[PBEsol] BaCd3F8 (Pm-3m) (remark: doubtful: the cell and its end members may not have kept one structure): E_mix (ref. CdF2 and BaF2, both Fm-3m) = 57.24 meV atom⁻¹